We ran HSE12 on MgYAu2Cd2 [P-3m1, No. 164] (+1.5% biaxial strain in the (0001) plane) and found that its lowest q = 0 optical phonon frequency ν_opt (minus sign if imaginary) is 47.24 1/cm.
We ran r2SCAN on Gd2S3-type Y2O3 and found that its vib. free energy (50 K) is 58 meV/atom, its vib. free energy (100 K) is 56 meV/atom, its vib. free energy (200 K) is 47 meV/atom, its vib. free energy (298 K) is 29 meV/atom, its vib. free energy (600 K) is -62 meV/atom and its vib. free energy (1000 K) is -241 meV/atom.
We ran r2SCAN on BeZnPb2As4 [I-4, No. 82] and found that its net magnetic moment μ is 0.00 μB per atom.
We ran r2SCAN on LaPt2CuZn [I-4m2] and found that its minimum platinum–copper bond distance d_min is 2.56 angstrom, its minimum platinum–zinc bond distance d_min is 2.56 angstrom and its minimum lanthanum–platinum bond distance d_min is 3.15 angstrom.
We ran r2SCAN on ThCr2Si2-type BaRh2As2 [I4/mmm, No. 139] and found that its reflectance at 450 nm is 38 %, its reflectance at 550 nm is 39 %, its reflectance at 633 nm is 40 % and its reflectance at 650 nm is 41 %.
When K2BaSrCl6 [P21/c, No. 14] is calculated with r2SCAN+rVV10, the average Bader volume of K is 22.4 Å3, the average Bader volume of Ba is 27.3 Å3, the average Bader volume of Sr is 18.6 Å3 and the average Bader volume of Cl is 39.0 Å3.
When a Li2IrSi3(10-11) slab [P63/mmc, No. 194] (terminated by 2 Si over Ir) is calculated with r2SCAN, the work function is 4.85 eV.
When BaBi2O4 [R-3m, No. 166] is calculated with G0W0+BSE, the lowest direct exciton binding energy is 0.584 eV, the energy of the lowest optically active exciton is 3.130 eV and the refractive index n at 589 nm with electron-hole interaction is 2.414.
We ran r2SCAN on the (110) surface of CrNiB3 [Cmcm] (ending in Cr over Ni) and found that its tensile surface stress τ averaged over in-plane directions is -0.1 N/m.
We ran r2SCAN on Na2MgInF7 [Pnma, No. 62] and found that its ratio of bulk modulus to shear modulus is 1.57, its longitudinal wave velocity is 5.28 km s⁻¹, its transverse sound velocity is 3.10 km s⁻¹, its average sound velocity is 3.43 km s⁻¹, its Debye temperature is 439 K and its glass limit of κ_lat is 1.2 W m-1 K-1.
We ran r2SCAN on K6InSn2 [R-3m, No. 166] and found that its average volume per atom is 43.1 Å^3/atom.
When Fe2PtGa [P4/mmm, No. 123] is calculated with r2SCAN+SOC, the spin part of the magnetisation is 1.23 T.